DFT results

## HfGeO4 (I41/a), interstitial H
r²SCAN with HSE06 band edges results
(+1/-1) transition level above the valence band: 4.34 eV
(+1/-1) transition level below the conduction band: 1.87 eV

## schafarzikite-type MgSb2O4, Mg monovacancy
r²SCAN with HSE06 band edges results
remark: further charges may be stable
(-1/-2) double acceptor level above the valence band: 1.29 eV
(-1/-2) double acceptor level below the conduction band: 2.14 eV

## ordered Cd0.8Zn0.2Se (R3m), Li incorporated on the Zn sublattice
hybrid DFT (HSE06) results
remark: further charges may be stable
(+1/-1) transition level above the valence band: 0.11 eV
(+1/-1) transition level below the conduction band: 1.46 eV

## BaDy2PdO5 (P4/mbm), N incorporated on the O sublattice, Wyck. 8k, x/a = 0.36, y/b = 0.86, z/c = 0.26
hybrid DFT (HSE06) results
remark: 4f levels left out
(+1/0) donor level above the valence band: 0.83 eV
(+1/0) donor level below the conduction band: 3.06 eV
(0/-1) acceptor level above the valence band: 1.64 eV
(0/-1) acceptor level below the conduction band: 2.24 eV